Formula; Symmetry; Functional; Re(ε) at 633 nm; Dielectric loss factor ε″ at 633 nm wavelength
MgAu4Zn2Sn; R-3m; DFT-r2SCAN; -23; 14
Ti3CrAl2; Cmmm, No. 65; DFT-r2SCAN; 6.7; 32
Ba2MgIn2Bi4; C2/m; r2SCAN+rVV10; 9.9; 20
BaPt3As; Cmcm, No. 63; DFT-r2SCAN; 3.7; 16
Sr5Mg4Ag; P4/mmm, No. 123; DFT-r2SCAN; -1.8; 10
RuIn2; P4/mmm, No. 123; DFT-r2SCAN; 1.0; 5.9
Sc3AuAl3Sn2; P-62m, No. 189; DFT-r2SCAN; 0.93; 22
ThTcAl; Pnma, No. 62; DFT-r2SCAN; 12; 27
Sc2PdIn; P4/mmm, No. 123; DFT-r2SCAN; -0.96; 14
Ti2TaMo2; R-3m, No. 166; DFT-r2SCAN; 0.42; 22
Cu2MgMnS4; I-42m, No. 121; DFT-r2SCAN; 2.2; 0.86
TaFeRuGe; F-43m, No. 216; DFT-r2SCAN; 17; 19